First-principles data

We ran DFT-r2SCAN on orthorhombic Ag₂S (Cmcm, orthorhombic) and found that its elastic stiffness constant C11 is 118 GPa, its elastic stiffness constant C12 is 55.9 GPa, its elastic stiffness constant C13 is 31.9 GPa, its elastic stiffness constant C22 is 50.8 GPa, its elastic stiffness constant C23 is 18.7 GPa and its elastic stiffness constant C33 is 29.8 GPa.
When C2H6CsF2Ga (C2/c) is calculated with r2SCAN+rVV10, the average QTAIM charge of Cs is 0.92 e, the average QTAIM charge of Ga is 1.61 e, the average QTAIM charge of C is -0.46 e, the average QTAIM charge of H is 0.00 e and the average QTAIM charge of F is -0.82 e.
We ran r2SCAN0 on SrMg2Sb2O8 (R-3) and found that its computed electronic band gap is 4.83 eV.
When orthorhombic PdAg₂Au₄ (Cmmm, orthorhombic) is calculated with DFT-r2SCAN, the computed electronic band gap is 0.00 eV.
We ran DFT-r2SCAN on Sr6YAl(BO3)6 (R-3) (at 300 K) and found that its 50% quantile of the κL-weighted phonon frequency distribution is 57 cm-1 and its 90% quantile of the κL-weighted phonon frequency distribution is 145 cm-1.
When monoclinic C₁₃H₂₂O₂ (P2₁, monoclinic) is calculated with r2SCAN+rVV10, the atomic volume is 7.6 Å3/atom.
When O on the F site in orthorhombic AgC₆F₅ (Cmcm, orthorhombic) (8g (0.24, 0.4, 0.25), in the defect's most favourable growth limit) is calculated with r2SCAN+rVV10 with HSE06 band edges, the formation energy at the VBM for charge state 0 is 0.79 eV and the formation energy at the VBM for charge state -1 is 2.67 eV.
We ran DFT-HSE06 on monoclinic Ag₂Ga₂TeS₃ (C2, monoclinic) and found that its electronic dielectric constant is 6.50, its refractive index n is 2.55, its Δn is 0.093, its sub-bandgap reflectance is 0.191 and its αe is 29.1 Å³ per formula unit.
When orthorhombic ZrFeB₄ (Cmmm, orthorhombic) is calculated with DFT-r2SCAN, the Zr-4d N(EF) per eV per Zr atom is 0.22, the Fe-3d N(EF) per eV per Fe atom is 0.67 and the B-2p N(EF) per eV per B atom is 0.063.
We ran DFT-r2SCAN on a neutral La vacancy in LaHfP2 (R-3m) (28-atom cell, from the pure elements) and found that its defect formation enthalpy ΔHf is 4.02 eV.
When rhombohedral Ta₄Nb₂Mn₇ (R-3m, rhombohedral) (double counting: fixed, bands: r2scan, kelvin: 600) is calculated with r2SCAN+DMFT at 600 K with a fixed double counting, the magnetic-ion share of the DMFT DOS at the gap edge where that share is smaller (0 if gapless or if a wide band sets the gap) is 0.00 %.
When trigonal MnBPO₄(OH)₂ (P3₁21, trigonal) is calculated with DFT-HSE06, the computed minimum vertical gap between the valence and conduction bands is 6.02 eV.
We ran r2SCAN+rVV10 with HSE06 band edges on monolayer BiOBr on Td-MoTe2 (remark: this method failed a lab check: a barrier's change between two contacts, against spectra) and found that its hole injection barrier is 3.221 eV.
When cubic Eu₃Ni₆Si₂ (Im-3m, cubic) is calculated with DFT-r2SCAN, the Eu-5d N(EF) per eV per Eu atom is 0.35, the Eu-4f N(EF) per eV per Eu atom is 0.76, the Ni-3d N(EF) per eV per Ni atom is 0.34 and the Si-3p N(EF) per eV per Si atom is 0.45.
When monoclinic Al₆P₃SbAs₂ (Cm, monoclinic) is calculated with DFT-PBEsol (remark: doubtful), the average electronic part of the relative permittivity is 9.482 and the mean long-wavelength refractive index is 3.079.
We ran DFT-HSE06 on cubic K₆NiBr₈ (Fm-3m, cubic) and found that its magnitude of the largest Ni magnetic moment within atomic spheres is 1.69 μ_B.
We ran DFT-HSE06 on the (11-20) surface plane of hexagonal ScInAl (P-6m2, hexagonal) (9.3 Å thick film) (remark: doubtful) and found that its average DOS within approximately ±0.2 eV of the Fermi level is 0.463 states/eV per atom.
When orthorhombic Li₂MnBr₂Cl₂ (Pmm2, orthorhombic) (2:2 superlattice) is calculated with HSE06+BSE, the Eb (lowest direct exciton) is 1.248 eV, the first bright exciton energy EX is 4.498 eV and the real part of the complex refractive index at 589 nm with excitonic effects is 1.855.
When cubic ZrPtCoAl (F-43m, cubic) is calculated with PBEsol+DMFT (remark: not the ground state), the maximum long-time d-shell magnetic moment in the paramagnetic phase is 1.405 μ_B and the maximum instantaneous local moment of a d shell is 1.733 μ_B.
When the (112) surface plane of tetragonal Ba₂CuOsO₆ (I4/m, tetragonal) is calculated with DFT-r2SCAN, the E_surf is 0.67 J m⁻².
When CaCu2Zn3 (P6/mmm) is calculated with DFT-r2SCAN, the average QTAIM charge of Ca is 1.39 e, the average QTAIM charge of Cu is -0.42 e and the average QTAIM charge of Zn is -0.18 e.
We ran PET-MAD-S 1.6 (machine-learned potential) on orthorhombic Rh₂PtCu₂Al₃ (Cmm2, orthorhombic) and found that its lowest zone-center optical phonon frequency (negative if imaginary) is 66.64 cm-1.
We ran r2SCAN+U on Mn3CrO8 (P63mc) (at 300 K) and found that its phonon thermal conductivity (κph) is 22 W/m·K, its lattice thermal conductivity without isotope scattering is 22 W/m·K, its phonon thermal conductivity for a grain size of 100 nm is 11 W/m·K, its phonon thermal diffusivity Dph is 7.6 mm²/s, its CV per unit volume is 2.85 MJ/(m³ K) and its anharmonic linewidth/frequency (heat-capacity-weighted, %) is 0.69.
When triclinic InSe₃ (P1, triclinic) is calculated with r2SCAN+rVV10, the elastic stiffness constant C44 is 6.6 GPa, the elastic stiffness constant C55 is 6.6 GPa, the elastic stiffness constant C66 is 1.4 GPa, the elastic stiffness constant C14 is 0.3 GPa, the elastic stiffness constant C15 is 2.1 GPa and the elastic stiffness constant C16 is -0.2 GPa.
When cooperite (PtS) (-4.5% biaxial strain in (100), no Poisson relaxation) is calculated with DFT-r2SCAN, the lowest zone-center optical phonon frequency (negative if imaginary) is 111.7 cm-1.
When the (112) surface plane of monoclinic AgCdAlTe₃ (Cm, monoclinic) is calculated with DFT-r2SCAN, the E_surf is 0.30 J m⁻².
When Cd2Hg2Se3Te (P3m1) is calculated with DFT-PBEsol, the K0 is 48 GPa.
We ran r2SCAN+rVV10 with HSE06 band edges on a missing Se atom in monoclinic Cu₂HgSiTe₃Se (Cm, monoclinic) (growth conditions giving the lowest defect formation energy) and found that its formation energy at the VBM for charge state 0 is 1.57 eV and its formation energy at the VBM for charge state -2 is 2.83 eV.
We ran r2SCAN+rVV10 shifted to the HSE06 gap on monoclinic CsThSe₂F (P2₁/m, monoclinic) and found that its direct absorption onset at α = 1 μm⁻¹ is 3.60 eV, its computed onset–gap separation (E_onset − E_gap) is 0.24 eV, its direct absorption onset at α = 10 μm⁻¹ is 3.75 eV, its direct-transition absorption coefficient α(589 nm) is 0.00 per μm and its maximum theoretical PV efficiency for a 0.5-micrometer-thick absorber (direct absorption only) is 0.9 %.
When tetragonal Sr₂Ni₄ZnSb₃ (P-4m2, tetragonal) is calculated with DFT-r2SCAN, the Sb 5p electron count per atom (filled states) is 4.1 and the mean energy of the filled antimony 5p states measured from the Fermi level is -3.46 eV.
When vanadium on the Mg site in trigonal ordered Mg₀.₅Cd₀.₅Se (P3m1, trigonal) is calculated with r2SCAN+rVV10 with HSE06 band edges, the unpaired electron count at charge +1 is 2 and the unpaired electron count at charge 0 is 3.
When Ge(NH2)2F2 (C2/m) is calculated with r2SCAN+rVV10, the atomic volume is 8.0 Å3/atom.